DFT results

When cubic ScNiPdSn (space group F4̄3m) is calculated with r2SCAN meta-GGA, the unscreened plasma frequency is 4.27 eV, the √⟨v_F²⟩ is 4.89 ×10⁵ m/s and the electrical resistivity times electron MFP is 13.8 ×10⁻¹⁶ Ω m². When tetragonal Ga₂AlP₂As (space group I4̄m2) is calculated with DFT-LDA, the lowest optical-branch frequency at the BZ center (negative for an imaginary mode) is 81.52 cm⁻¹.